Co2NiAl in Fm-3m was studied in TM (remark: another spin order may be lower), where its magnetic moment per formula unit equals 2.84 μB.
Within DFT (r2SCAN), Ti3Ni11H2 in Cmmm is found to have a magnetic moment per formula unit of 0.00 μB.
Ni4BeAs in Pmn21 was studied in DFT (r2SCAN), where its magnetic moment per formula unit equals 0.00 μB.
HfTaCrN3 in Imm2 was studied in AM05 (remark: another spin order may be lower), where its magnetic moment per formula unit equals 1.97 μB.
Within DFT (r2SCAN), ilmenite NaSbO3 is found to have a magnetic moment per formula unit of 0.00 μB.
Within DFT (r2SCAN), ullmannite-type NiSbSe is found to have a magnetic moment per formula unit of 0.00 μB.
MnHfVO8 in P-1 was studied in r2SCAN+rVV10, where its magnetic moment per formula unit equals 0.00 μB.
Within DFT (r2SCAN), Y2NiMn5O12 in Immm is found to have a magnetic moment per formula unit of 0.00 μB.
Co4Ag3 in I4/mmm was studied in v2-sregTM (remark: another spin order may be lower), where its magnetic moment per formula unit equals 6.84 μB.
Within DFT (r2SCAN), TaMnRh2 in P4/mmm (remark: doubtful: it relaxed to a cell whose proportions differ from the given one's by over 8%; another spin order may be lower) is found to have a magnetic moment per formula unit of 3.87 μB.
Within PBEsol+SOC, Sr2CrTaO6 in I4/m (remark: not the ground state) is found to have a magnetic moment per formula unit of 3.00 μB.
KUF4 in Pnma was studied in DFT (r2SCAN) (remark: the magnetic order is undecided), where its magnetic moment per formula unit equals 0.00 μB.